triclinic Cr2MgF12 [P-1, no. 2]; r2SCAN+U+rVV10; S_vib(50 K) 30 J/(mol K); S_vib(100 K) 94 J/(mol K); S_vib(200 K) 222 J/(mol K); S_vib(298 K) 328 J/(mol K); S_vib(600 K) 555 J/(mol K); S_vib(1000 K) 738 J/(mol K)